{"compound": "PdPtSi2", "space_group": "No. 26", "system": "(110) facet", "method": "the study of adsorption in the RPA (on RPBE's orbitals and structures)", "E_top − E_other for CO (RPA, most favorable other site) [eV]": -0.13}